DFT results

According to r2SCAN+U, trigonal ScMnKF6 [P-31c, No. 163] has an electron density-of-states effective mass of 0.48 m_0, a conduction-band effective DOS at 300 K of 8.2e+18 per cm³, an energy distance to the next-lowest conduction band with the same spin orientation of 0.22 eV, a separation between the spin-up and spin-down conduction band minima of 0.34 eV, an effective mass of a hole (m*h) of 38 m_0 and a DOS effective mass m*_DOS (holes) of 20 m_0.